Simulation summary

DFT-r2SCAN gives Ge3MoO9 (space group P1, No. 1) a unit cell volume (13 atoms) of 148.5 Å³.
SevenNet-l3i5 (machine-learned potential) gives Hf2VCN2 (space group Imm2) (remark: not the ground state) a unit cell volume (12 atoms) of 133.4 Å³.
MS1 predicts that Er2SbO2 (space group I4/mmm, No. 139) has a unit cell volume (Z = 2) of 192.1 Å³.
LAK predicts that In2Ga2PSb3 (space group P3m1, No. 156) has a unit cell volume of 253.0 Å³ and a number of formula units Z of 1.
DFT-r2SCAN gives Nd2InGa (space group P4/mmm, No. 123) a unit cell volume of 111.7 Å³ and a number of atoms in the cell of 4.
PET-MAD-S 1.6 (machine-learned potential) gives α-gallium sesquioxide a unit cell volume (hexagonal axes, Z = 6) of 289.8 Å³.
DFT-r2SCAN gives SnGe12C3 (space group Pm) a unit cell volume of 304.7 Å³ and a number of formula units Z of 1.
DFT-r2SCAN gives Mo2C (molybdenum hemicarbide) (space group R-3m, No. 166) a unit cell volume (hexagonal axes, Z = 3) of 111.3 Å³.
DFT-HSE06 predicts that Hf6HgBi2 (space group P-62m, No. 189) has a unit cell volume of 204.0 Å³ and a number of atoms in the cell of 9.
r²SCAN+rVV10 predicts that KTlNpCl6 (space group P-31c) has a unit cell volume (Z = 2) of 599.8 Å³ and a volume per atom of 33.32 Å³.
r²SCAN+D4 predicts that CuGeI3 (space group P3m1, No. 156) has a unit cell volume (Z = 1) of 162.5 Å³.
DFT-PBE predicts that rutile SnO2 (space group P42/mnm) has a unit cell volume (6 atoms) of 75.85 Å³.